Simulation summary

| Formula | Symmetry | System | Method | Result |
|---|---|---|---|---|
| NiZnGa | Pmmm | Zn_i× defect, 36 atoms per supercell | DFT-HSE06 | density of states within about 0.4 eV of the Fermi level 0.273 states/eV per atom |
| WGe2 | I4/mmm | - | DFT-HSE06 | density of states within about 0.4 eV of the Fermi level 0.144 states/eV per atom |
| KNi2Sb2P2 | Immm | Al_Ni defect, Al doping level: 25% | revTPSS | density of states within about 0.4 eV of the Fermi level 0.357 states/eV per atom |
| CaZnSi | P63/mmc | - | PBEsol+D3 | density of states within about 0.4 eV of the Fermi level 0.285 states/eV per atom |
| Ti7Al | Fm-3m | - | DFT-PBEsol | density of states within about 0.4 eV of the Fermi level 1.464 states/eV per atom |
| Y3Zn2Ga | P4/mmm | Y_Zn× defect, 24 atoms per supercell | DFT-HSE06 | density of states within about 0.4 eV of the Fermi level 0.696 states/eV per atom |
| Ti4MoNi | P4/mmm | - | r2SCAN+rVV10 | density of states within about 0.4 eV of the Fermi level 1.320 states/eV per atom |
| PtNi5Si6 | Pmm2 | - | DFT-HSE06 | density of states within about 0.4 eV of the Fermi level 0.208 states/eV per atom |
| Zr3Zn3N | Fd-3m | Li_Zn defect (6-fold site), 1 in every 12 substituted | HSE12s | density of states within about 0.4 eV of the Fermi level 0.608 states/eV per atom |
| Sr2Au6AgZn | C2/m | V_Au× defect (site 2 of 2), 30 atoms per supercell | DFT-r2SCAN | density of states within about 0.4 eV of the Fermi level 0.352 states/eV per atom |
| YSb2 | P4/nmm | - | PBEsol+SOC | density of states within about 0.4 eV of the Fermi level 0.563 states/eV per atom |
| Ti6RuSi11 | P1 | close dopant pair | MS-PBEl | density of states within about 0.4 eV of the Fermi level 0.459 states/eV per atom |
| Ba4BiO6 | R-3c | ε_biax = +2.4% in the (10-10) plane, all other strains zero | DFT-PBEsol | density of states within about 0.4 eV of the Fermi level 0.235 states/eV per atom; energy relative to the unstrained cell 11.98 meV/atom; mean in-plane stress, positive in tension 4.037 GPa |
| SrMg5 | P6/mmm | Pb_Mg defect (6-fold site), Pb doping level: 3.33% | vdW-DF-C09 | density of states within about 0.4 eV of the Fermi level 0.539 states/eV per atom |
| V2MoSe6 | P1 | atomic ordering with P1 symmetry | rVV10 | density of states within about 0.4 eV of the Fermi level 0.529 states/eV per atom; energy relative to the C2/m order 2.029 meV/atom |
| BaSrAu2Si2 | P-6m2 | superlattice, 1/1 stacking | WC | density of states within about 0.4 eV of the Fermi level 0.616 states/eV per atom |
| Ca2Mg3Ga | R-3m | neutral Mg vacancy, 24-atom cell | DFT-PBEsol | density of states within about 0.4 eV of the Fermi level 0.647 states/eV per atom |
| TaMn2S6 | C2/m | spins ferromagnetic | rev-vdW-DF2 | density of states within about 0.4 eV of the Fermi level 0.422 states/eV per atom; spin polarisation near the Fermi level -56.57 %; largest spin moment on one atom 2.507 μB |
| Sc3HfCu2 | P4/mmm | - | SG4 | density of states within about 0.4 eV of the Fermi level 1.007 states/eV per atom |
| ZrCoGe | Pnma | ε_biax = +1% in the (001) plane, all other strains zero | r2SCAN+SOC | density of states within about 0.4 eV of the Fermi level 0.675 states/eV per atom |
| Y6Pt3AlGa2 | C2 | - | DFT-HSE06 | density of states within about 0.4 eV of the Fermi level 0.597 states/eV per atom; energy of mixing from Y2PtAl and Y2PtGa in the Amm2 structure -1.531 meV/atom |
| Ba3HfZr2As6 | C2/m | - | DFT-r2SCAN | density of states within about 0.4 eV of the Fermi level 0.157 states/eV per atom; shear modulus (Hill average) 42.32 GPa; Young's modulus (Hill average) 105.2 GPa; Poisson's ratio (Hill average) 0.243; longitudinal speed of sound in a polycrystal 4.451 km/s; transverse speed of sound in a polycrystal 2.593 km/s |
| Sn2Si9C | P3m1 | - | OFR2 | density of states within about 0.4 eV of the Fermi level 0.162 states/eV per atom |
| Sr2Pd3ZnSi4 | P-4m2 | As substituting for Si (site 2 of 3), 12.5% As | DFT-PBEsol | density of states within about 0.4 eV of the Fermi level 0.428 states/eV per atom |